Computed values

Within r2SCAN meta-GGA, the Ba-Mg-Al-Sn compound BaMgAlSn₂ (I-4m2, #119) is found to have an interband contribution to ε_2 at 3 eV of 17 and an interband contribution to ε_2 at 5 eV of 5.7.
the scandium iridium gallium silicide Sc₃IrGa₃Si₂ (P-62m, #189) was studied in r2SCAN meta-GGA, where its interband contribution to ε_2 at 0.5 eV equals 25, its interband contribution to ε_2 at 0.75 eV equals 9.3, its interband contribution to ε_2 at 1 eV equals 13, its interband contribution to ε_2 at 1.25 eV equals 21, its interband contribution to ε_2 at 1.5 eV equals 18 and its interband contribution to ε_2 at 2 eV equals 21.
Within r2SCAN+rVV10, the potassium lanthanum telluride KLaTe₄ (P4/nbm, #125) is found to have a normalized first moment of the occupied Te 5s projected density of states about the VBM of -11.04 eV, a 5p orbital population per Te atom (occupied states) of 4.4 and a normalized first moment of the occupied Te 5p projected density of states about the VBM of -2.58 eV.
the gold tantalum tungsten telluride AuTaWTe₅ (Pm, #6) was studied in r2SCAN+rVV10, where its calculated VBM–CBM gap equals 0.00 eV.
Within r2SCAN+rVV10, Cmcm YGe(010) on Imma Zn2SnO4(010) [spinel (110)] is found to have a closest atomic contact across the interface of 2.08 angstrom and a potential step due to the interface dipole of -1.51 eV.
C₁₀H₈N₄O₃S (P2₁, #4) was studied in r2SCAN+rVV10, where its conduction-band effective mass equals 5.90 m_0.
the Y-Zn-In compound Y₂Zn₆In (P-3m1, #164) was studied in DFT (PBEsol), where its lowest optical-branch frequency at the BZ center (negative for an imaginary mode) equals 85.99 cm-1.
As measured, HgS (P3121) has a band gap of 2.1 eV (red form). Within HSE03, mercury sulfide (I-4m2, #119) is found to have a calculated VBM–CBM gap of 0.20 eV.